At the r2SCAN level, h-BN-type ZnO [P63/mmc] shows a mean electron mass of 0.22 m_e. Measurements on ZnO (phase not stated) find an electron mass of 0.24 m_e (single crystal, bare mass, magnetic field perpendicular to c, cyclotron resonance). According to r²SCAN+rVV10, monoclinic BaSnS$_{2}$ [P2$_{1}$/m, #11] has a mean electron mass of 0.84 m_e.